Within r2SCAN with HSE06 band edges, Te on Se's site in Cu2HfTe2Se in C2/m (in the growth that favours it most) is found to have a formation energy ΔE_f with the Fermi level at the center of the bandgap of -0.01 eV. S-site F in CdGaAsS in #160 (optimal growth conditions for forming the defect) was studied in r2SCAN with HSE06 band edges, where its formation energy ΔE_f with the Fermi level at the center of the bandgap equals 0.64 eV.